Computed values

ZrNi4Al (F-43m, cubic) | r2SCAN | interband ε2 (0.5 eV): 139 | interband ε2 (0.75 eV): 55 | interband ε2 (1 eV): 36 | interband ε2 (1.25 eV): 37 | interband ε2 (1.5 eV): 33 | interband ε2 (2 eV): 17
Sc2Cu4Ga3 (Cmce, orthorhombic) | r2SCAN | interband ε2 (0.5 eV): 121 | interband ε2 (0.75 eV): 72 | interband ε2 (1 eV): 42 | interband ε2 (1.25 eV): 29 | interband ε2 (1.5 eV): 19 | interband ε2 (2 eV): 12
Pd6PtBi (P4/mmm, tetragonal) | r2SCAN | interband ε2 (0.5 eV): 138 | interband ε2 (0.75 eV): 84 | interband ε2 (1 eV): 47 | interband ε2 (1.25 eV): 34 | interband ε2 (1.5 eV): 29 | interband ε2 (2 eV): 21
BaCaAuSi3 (Fmmm, orthorhombic) | r2SCAN | interband ε2 (3 eV): 13 | interband ε2 (5 eV): 7.3
B31 RhGe | r2SCAN | interband ε2 (3 eV): 14 | interband ε2 (5 eV): 12
SrIrIn6 (Pmma, orthorhombic) | r2SCAN | interband ε2 (0.5 eV): 65 | interband ε2 (0.75 eV): 57 | interband ε2 (1 eV): 39 | interband ε2 (1.25 eV): 34 | interband ε2 (1.5 eV): 36 | interband ε2 (2 eV): 25
Sc2MgZn3 (P-3m1, trigonal) | r2SCAN | interband ε2 (0.5 eV): 46 | interband ε2 (0.75 eV): 35 | interband ε2 (1 eV): 25 | interband ε2 (1.25 eV): 17 | interband ε2 (1.5 eV): 15 | interband ε2 (2 eV): 13
LaYTeS (R3m, rhombohedral) | r2SCAN+rVV10 | interband ε2 (0.5 eV): 59 | interband ε2 (0.75 eV): 37 | interband ε2 (1 eV): 24 | interband ε2 (1.25 eV): 18 | interband ε2 (1.5 eV): 16 | interband ε2 (2 eV): 5.8
LiGe (I4_1/a, tetragonal) | r2SCAN | interband ε2 (0.5 eV): 2.3 | interband ε2 (0.75 eV): 8.7 | interband ε2 (1 eV): 14 | interband ε2 (1.25 eV): 28 | interband ε2 (1.5 eV): 24 | interband ε2 (2 eV): 24
La4SiAs2S (P2/m) | r2SCAN+rVV10 | interband ε2 (3 eV): 7.4 | interband ε2 (5 eV): 7.4
SrMg6Sn6 (Immm, orthorhombic) | r2SCAN | interband ε2 (3 eV): 15 | interband ε2 (5 eV): 3.3
Ca2YCu2Al7 (R-3m, rhombohedral) | r2SCAN | interband ε2 (3 eV): 15 | interband ε2 (5 eV): 5.7
MgNi2Sn (P6_3/mmc, hexagonal) | r2SCAN | interband ε2 (0.5 eV): 33 | interband ε2 (0.75 eV): 16 | interband ε2 (1 eV): 13 | interband ε2 (1.25 eV): 15 | interband ε2 (1.5 eV): 14 | interband ε2 (2 eV): 14
Rh2CuSn2 (Pmma, orthorhombic) | r2SCAN | interband ε2 (3 eV): 11 | interband ε2 (5 eV): 10
CaMgZnIn (F-43m, cubic) | r2SCAN | interband ε2 (3 eV): 11 | interband ε2 (5 eV): 3.2
Zr2AlGe (P2_1/m, monoclinic) | r2SCAN | interband ε2 (3 eV): 14 | interband ε2 (5 eV): 10
Rh3Zn2Ga (P-3m1, trigonal) | r2SCAN | interband ε2 (3 eV): 11 | interband ε2 (5 eV): 3.9
Sr2Ca2Zn3Si5 (P-6m2, hexagonal) | r2SCAN | interband ε2 (0.5 eV): 8.4 | interband ε2 (0.75 eV): 6.1 | interband ε2 (1 eV): 10 | interband ε2 (1.25 eV): 16 | interband ε2 (1.5 eV): 14 | interband ε2 (2 eV): 17
La2Pd3Ge4Si (P-4m2, tetragonal) | r2SCAN | interband ε2 (0.5 eV): 65 | interband ε2 (0.75 eV): 44 | interband ε2 (1 eV): 32 | interband ε2 (1.25 eV): 29 | interband ε2 (1.5 eV): 23 | interband ε2 (2 eV): 18
Rh2Zn (C2/m, monoclinic) | r2SCAN | interband ε2 (0.5 eV): 110 | interband ε2 (0.75 eV): 65 | interband ε2 (1 eV): 56 | interband ε2 (1.25 eV): 50 | interband ε2 (1.5 eV): 45 | interband ε2 (2 eV): 32
TaVCrRu (P4mm, tetragonal) | r2SCAN | interband ε2 (0.5 eV): 65 | interband ε2 (0.75 eV): 42 | interband ε2 (1 eV): 43 | interband ε2 (1.25 eV): 55 | interband ε2 (1.5 eV): 54 | interband ε2 (2 eV): 31
orthorhombic VIr | r2SCAN | interband ε2 (0.5 eV): 9.4 | interband ε2 (0.75 eV): 21 | interband ε2 (1 eV): 29 | interband ε2 (1.25 eV): 38 | interband ε2 (1.5 eV): 35 | interband ε2 (2 eV): 43
Y2Ni6SiB (R-3m, rhombohedral) | r2SCAN | interband ε2 (3 eV): 9.7 | interband ε2 (5 eV): 7.4
Ta2Ni3Pd4 (C2/m, monoclinic) | r2SCAN | interband ε2 (0.5 eV): 60 | interband ε2 (0.75 eV): 40 | interband ε2 (1 eV): 34 | interband ε2 (1.25 eV): 35 | interband ε2 (1.5 eV): 29 | interband ε2 (2 eV): 28
Y2RuPdAl4 (Amm2) | r2SCAN | interband ε2 (0.5 eV): 63 | interband ε2 (0.75 eV): 43 | interband ε2 (1 eV): 27 | interband ε2 (1.25 eV): 24 | interband ε2 (1.5 eV): 20 | interband ε2 (2 eV): 15
YMnRh2 (Fm-3m, cubic) | r2SCAN | interband ε2 (3 eV): 11 | interband ε2 (5 eV): 7.9
W5RhIr4 (P4/mmm, tetragonal) | r2SCAN | interband ε2 (3 eV): 24 | interband ε2 (5 eV): 15
Mg4IrPtSn2 (P-6m2) | r2SCAN | interband ε2 (3 eV): 11 | interband ε2 (5 eV): 7.7
Y5As4Se (Immm, orthorhombic) | r2SCAN | interband ε2 (3 eV): 9.2 | interband ε2 (5 eV): 9.2
La4Sb3Te (I4/mmm) | r2SCAN+rVV10 | interband ε2 (3 eV): 9.9 | interband ε2 (5 eV): 9.0
BaBiO3 (R-3, rhombohedral) | r2SCAN | interband ε2 (3 eV): 0.92 | interband ε2 (5 eV): 3.4
Ti2TaW (Imma, orthorhombic) | r2SCAN | interband ε2 (0.5 eV): 75 | interband ε2 (0.75 eV): 53 | interband ε2 (1 eV): 32 | interband ε2 (1.25 eV): 24 | interband ε2 (1.5 eV): 22 | interband ε2 (2 eV): 17